DFT results

L12 Pt$_3$Sn, +1% (111) biaxial strain by HISS+SOC (remark: without LO-TO splitting) => top optical phonon 178 cm-1
Hf2WNi in P4/mmm by HSEsol (remark: without LO-TO splitting) => top optical phonon 174 cm-1
BaRh2Sn in R-3m by r²SCAN (remark: without LO-TO splitting) => top optical phonon 211 cm-1
Cu$_2$CdSnSSe$_3$ in Cm by LDA (remark: without LO-TO splitting) => top optical phonon 309 cm-1
Y3TaO7 in P-1 by r²SCAN (remark: without LO-TO splitting) => top optical phonon 903 cm-1
GaB$_3$N$_4$ in Pm, in the ScB$_3$N$_4$ lattice by HSE06 (remark: without LO-TO splitting) => top optical phonon 1179 cm-1
ZnAlBO$_4$ in I$\bar{4}$, +0.8% (001) biaxial strain by PBEsol (remark: without LO-TO splitting) => top optical phonon 933 cm-1
LiInTe$_2$ in P$\bar{3}$m1, +0.75% uniaxial strain parallel to [11$\bar{2}$0] by HSE06 (remark: without LO-TO splitting) => top optical phonon 241 cm-1
In$_2$AlGaSbAs$_3$ in Cm by PBEsol (remark: without LO-TO splitting) => top optical phonon 328 cm-1
BeCd$_2$ZnS$_4$ in R3m by r²SCAN (remark: without LO-TO splitting) => top optical phonon 608 cm-1
Ag$_3$ZnF$_8$ in Cm by r²SCAN (remark: without LO-TO splitting) => top optical phonon 530 cm-1
α-Ti, uniaxial strain ∥ [11$\bar{2}$0]: +1%, transverse dimensions constant by MACE-MPA-0 (machine-learned potential) (remark: without LO-TO splitting) => top optical phonon 112 cm-1
Cd$_3$HgS$_2$Te$_2$ in P3m1 by r²SCAN (remark: without LO-TO splitting) => top optical phonon 275 cm-1
Ca3Cr3N5 in P-1 by r²SCAN (remark: without LO-TO splitting) => top optical phonon 697 cm-1
Mg$_8$TiSn$_7$N$_{16}$ in P1 by r²SCAN (remark: without LO-TO splitting) => top optical phonon 734 cm-1
CdAlGaSe$_2$Te$_2$ in C2 by MACE-MPA-0 (machine-learned potential) (remark: without LO-TO splitting) => top optical phonon 311 cm-1